DFT results

VRhSn (F-43m, cubic) by PBEsol → cell volume V (Z = 4) 214.1 Å³
Sr7Pt3 (P6_3mc, hexagonal) by PBE → unit cell volume (20 atoms) 706.4 Å³
BiScN2 (C2/m, monoclinic) by PET-OMat-S (machine-learned potential) → unit cell volume (16 atoms) 229.5 Å³, volume per atom 14.34 Å³
Heusler ScNi2In by LDA → unit cell volume 227.3 Å³, number of formula units Z 4
Ta3NbW2Ru2 (Pmm2) by MACE-MPA-0 (machine-learned potential) → unit cell volume 132.5 Å³, number of atoms in the cell 8, volume per atom 16.57 Å³
CdSSe2 (C2/m) by r2SCAN → cell volume 185.0 Å³, number of atoms in the cell 8
TaN (Pm-3m, cubic) by r2SCAN → cell volume (Z = 3) 75.95 Å³
TiVC (I-42d, tetragonal) by HSE12s → volume of the unit cell (Z = 8) 279.3 Å³